[HSE06 with r2SCAN's spin-orbit shift] HfSSe on MoSeTe (remark: unreliable, as it has next to no gap): theoretical energy gap of MoSeTe = 1.592 eV, theoretical energy gap of HfSSe = 1.411 eV
[HSE06 with r2SCAN's spin-orbit shift] PbI₂/MoSi₂N₄ van der Waals heterostructure: theoretical energy gap of MoSi₂N₄ = 2.40 eV, theoretical energy gap of PbI₂ = 2.54 eV
[HSE06 with r2SCAN's spin-orbit shift] PtS₂/ZrS₃ van der Waals heterostructure: theoretical energy gap of ZrS₃ = 2.01 eV, theoretical energy gap of PtS₂ = 2.62 eV
[HSE06 with r2SCAN's spin-orbit shift] GeI₂/MoSi₂N₄ van der Waals heterostructure: theoretical energy gap of MoSi₂N₄ = 2.40 eV, theoretical energy gap of GeI₂ = 2.66 eV
[HSE06 with r2SCAN's spin-orbit shift] SnSe₂/PdS₂ van der Waals heterostructure: theoretical energy gap of PdS₂ = 2.21 eV, theoretical energy gap of SnSe₂ = 1.45 eV
[HSE06 with r2SCAN's spin-orbit shift] HfNCl/SnS₂ van der Waals heterostructure: theoretical energy gap of SnS₂ = 2.46 eV, theoretical energy gap of HfNCl = 3.37 eV
[HSE06 with r2SCAN's spin-orbit shift] PdSe₂/WTeS van der Waals heterostructure: theoretical energy gap of WTeS = 1.65 eV, theoretical energy gap of PdSe₂ = 2.25 eV
[HSE06 with r2SCAN's spin-orbit shift] MgAl₂S₄/ZrNCl van der Waals heterostructure: theoretical energy gap of ZrNCl = 2.881 eV, theoretical energy gap of MgAl₂S₄ = 3.018 eV